Formula  Symmetry  Case  Functional  HSE06 conduction-band effective mass in the light-mass direction [m_0]  HSE06 electron effective mass along the heaviest direction [m_0]  Assured electron density-of-states effective mass (HSE06) [m_0]  Electron complexity factor (HSE06)  Assured HSE06 conduction-band complexity factor  HSE06 minimum same-k energy spacing from the lowest conduction band to the next near the conduction band minimum (up to 5 eV) [eV]
InO6TeTl  P321  carriers: electrons  DFT-HSE06  0.20  0.23  0.21  1  1  3.40